First-principles data

AgMg$_2$GaS$_4$ (space group I$\bar{4}$2m), point defect V$_\text{S}$
functional: DD-RSH-CAM
transition level (2+/0) above E$_v$: 1.94 eV
transition level (2+/0) below E$_c$: 2.17 eV
acceptor level (0/-) above E$_v$: 3.75 eV
acceptor level (0/-) below E$_c$: 0.36 eV